| crystal | symmetry | method | remark | net moment per formula unit [μB] |
|---|---|---|---|---|
| FeNiZn4Ag2 | P4/mmm | PBEsol | another spin order may be lower | 2.10 |
| radium aluminum oxide (RaAl2O4) | P6322 | r2SCAN | - | 0.00 |
| intermetallic ScHfZr | Pmmn | r2SCAN | - | 0.00 |
| Al2LaMg2Mn4Sc | C222 | r2SCAN | another spin order may be lower | 8.85 |
| BiSbTe2 | P3m1 | r2SCAN | - | 0.00 |
| chromium gallium carbide | C2/m | r2SCAN | another spin order may be lower | 4.21 |
| intermetallic V4Zn5 | I4/mmm | PBE | - | 0.00 |
| intermetallic SrCe4Rh5 | Cmcm | PBE | - | 0.00 |